Simulation summary

formula	symmetry	method	V/N [Å³ per atom]
CsTlInNbTe4	I222	GGA-PBEsol	37.2
ScZrTi2P2	I4mm	GGA-PBEsol	16.0
RbHI3	C2/m	r2SCAN+rVV10	42.5
Sn<sub>3</sub>SbAs<sub>2</sub>	Fmm2	r2SCAN+rVV10	26.2
CuGa<sub>3</sub>Ge (copper gallium germanide)	P3<sub>1</sub>21	PET-OMat-S (machine-learned potential)	17.6
Hf-Nb-Mo compound HfNbMo	Amm2	r²SCAN	18.8
HgSnBi2	Pm-3m	r²SCAN	29.8
Cr2RuPt9	P4/mmm	r²SCAN	14.9